At the HSE06 level, the (11-20) surface plane of BeHgS2 (beryllium mercury sulfide) (space group R3m) (5.6 Å thick film) shows a γ_surf of 0.17 J/m^2.

At the r2SCAN+rVV10 level, LiPaO3 (lithium protactinium oxide) (space group I41/amd) shows an average volume per atom of 11.2 Å^3/atom.